Computed values

Bi3RhSr (No. 31) | r²SCAN+rVV10 | unscreened plasma energy of free electrons 3.08 eV | least unscreened plasma energy over polarisations 2.95 eV | lowest plasmon 13.24 eV | sunlight absorbed by an opaque piece 44 % | daylight through a 10 nm film 24 % | width of hyperbolic range 0.00 eV
O6PdSeZn (No. 163) | r²SCAN+rVV10 | calculated band gap 1.90 eV
Bi2MnSc6 (No. 189) | r²SCAN | magnetisation 0.068 T | spin polarisation at Fermi level 14 %
MnFe (P-6m2), (11-20) surface, 4.9 Å film | MEAM (force field) | surface energy 1.90 J/m²
Cs2HgTe (No. 225) | r²SCAN+rVV10 | energy above hull 12 meV/atom | cohesive energy 2.14 eV/atom | density 5.68 g/cm³ | formation energy with spin-orbit coupling -0.916 eV/atom
Cd2MgO4Zn (No. 74), self-trapped hole | r²SCAN (remark: no self-trapped carrier was found) | trapping energy 0.00 eV
Ni6SnSb (P-6m2), 1 + 1 superlattice | PBEsol+DMFT | largest lasting moment of a d shell in the paramagnet 0.090 μB | largest instantaneous moment of a d shell 0.981 μB | mass enhancement of the quasiparticles 1.509
YAlSi (Cmcm) | r²SCAN | energy of formation -0.67 eV per atom